Computed values

DFT-PBEsol predicts that Cu2HgSiS2Te2 (P1) has a cell volume (8 atoms) of 182.2 Å³. DFT-PBEsol gives CrN (P63/mmc) a cell volume of 31.49 Å³, a number of formula units Z of 2 and a volume per atom of 7.874 Å³.